Computed values

* CsSmSiS4 (P2_12_12_1), Si vacancy (V_{Si}): r2SCAN+rVV10 with HSE06 band edges spectral width of the emission at T = 300 K (h⁺ capture, initial q = -2) 0.42 eV